When Na2SrP6 (space group P6/mmm, hexagonal) is calculated with DFT-r2SCAN, the magnetic moment is 0.00 μB per formula unit.
When Na2ZrF6 (sodium hexafluorozirconate) (space group P-31m, trigonal) is calculated with DFT-PBE, the magnetic moment is 0.00 μB per formula unit.
When BaCo4SnO7 (space group I-4, tetragonal) is calculated with PBE+U, the magnetic moment is 0.00 μB per formula unit.
We ran DFT-r2SCAN on Ti2Ni21B6 (space group Fm-3m, cubic) (remark: the magnetic order is undecided) and found that its magnetic moment is 0.65 μB per formula unit.
When CuAuSe (space group Pbcm, orthorhombic) is calculated with r2SCAN+rVV10, the magnetic moment is 0.00 μB per formula unit.
We ran r2SCAN+D4 on C2NS2Br3 (space group Cm) and found that its magnetic moment is 0.00 μB per formula unit.
When Fe5Ir (space group Amm2, orthorhombic) is calculated with SOGGA11 (remark: doubtful: the cell isn't fully relaxed), the magnetic moment is 0.03 μB per formula unit.
We ran DFT-r2SCAN on VMo2S4 (space group C2/m) and found that its magnetic moment is 0.00 μB per formula unit.
When CoAu2AgIn2 (space group R3m) is calculated with DFT-PBEsol (remark: doubtful: it relaxed to a cell whose proportions differ from the given one's by over 8%; another spin order may be lower), the magnetic moment is 1.60 μB per formula unit.
When tetragonal copper(I) iodide is calculated with HSE06+D3, the magnetic moment is 0.00 μB per formula unit.
We ran DFT-r2SCAN on Ti3O (space group P6/mmm, hexagonal) and found that its magnetic moment is 0.00 μB per formula unit.
We ran DFT-HSE06 on BaMgGe (space group Pnma, orthorhombic) and found that its magnetic moment is 0.00 μB per formula unit.
We ran vdW-DF-C09 on TiW2NbCo8 (space group P3m1, trigonal) (remark: doubtful) and found that its magnetic moment is 0.01 μB per formula unit.
We ran DFT-r2SCAN on SrRu2O6 (space group P-31m, trigonal) and found that its magnetic moment is 0.00 μB per formula unit.
We ran DFT-r2SCAN on Tl4(TeO3)3 (space group P31, trigonal) and found that its magnetic moment is 0.00 μB per formula unit.
When Cu2CdSiTe3S (space group Cm, monoclinic) is calculated with r2SCANh, the magnetic moment is 0.00 μB per formula unit.
When Co3N (space group P6322) is calculated with DFT-PBEsol (remark: other calculations of this phase find no net moment), the magnetic moment is 2.47 μB per formula unit.
When AlSi3C4 (space group P-43m, cubic) is calculated with DFT-r2SCAN, the magnetic moment is 0.00 μB per formula unit.
When CoPt3Cu4 (space group P-1, triclinic) is calculated with DFT-HSE06 (remark: another spin order may be lower), the magnetic moment is 2.38 μB per formula unit.
When Fe8CoNi3 (space group C2/m, monoclinic) is calculated with DFT-r2SCAN (remark: another spin order may be lower), the magnetic moment is 27.28 μB per formula unit.
When MgCr2Pd9 (space group I4/mmm, tetragonal) is calculated with WC (remark: not the ground state), the magnetic moment is 5.32 μB per formula unit.
We ran DFT-PBEsol on V2Al5Fe (space group Cmmm, orthorhombic) (remark: another spin order may be lower) and found that its magnetic moment is 4.38 μB per formula unit.
When KLiRhF6 (space group P312) is calculated with DFT-r2SCAN, the magnetic moment is 1.00 μB per formula unit.
We ran DFT-PBEsol on Nb2VCN2 (space group I4mm) and found that its magnetic moment is 0.00 μB per formula unit.
We ran r2SCAN+rVV10 on Na2MgF4 (space group I4/mmm, tetragonal) and found that its magnetic moment is 0.00 μB per formula unit.
When PbPdO2 (lead palladium oxide) (space group Imma, orthorhombic) is calculated with DFT-HSE06, the magnetic moment is 0.00 μB per formula unit.
We ran optB86b-vdW on Sb2Te2I (space group I4/mmm, tetragonal) and found that its magnetic moment is 0.00 μB per formula unit.
We ran DFT-r2SCAN on LaHfN2 (space group Fd-3m, cubic) and found that its magnetic moment is 0.00 μB per formula unit.
When ZrTiMn4 (space group F-43m) is calculated with mBEEF (remark: doubtful), the magnetic moment is 4.70 μB per formula unit.
We ran DFT-r2SCAN on Rh2O3 (rhodium(III) oxide) (space group P3m1, trigonal) and found that its magnetic moment is 0.00 μB per formula unit.
We ran DFT-r2SCAN on La2Ru3Ge5 (space group Ibam, orthorhombic) and found that its magnetic moment is 0.00 μB per formula unit.
When OsPt6Ni (space group P4/mmm, tetragonal) is calculated with DFT-HSE06 (remark: another spin order may be lower), the magnetic moment is 3.30 μB per formula unit.